Computed values

crystal, symmetry, method, rate of change of the top mode's frequency with pressure [cm-1/GPa], Grüneisen constant of the highest-frequency vibration, minimum mode Grüneisen parameter for frequencies at or above 50 cm-1, bulk modulus (K) [GPa]
orthorhombic ErSeI, Pmmn, r2SCAN+rVV10, 3.1, 0.23, 0.0, 15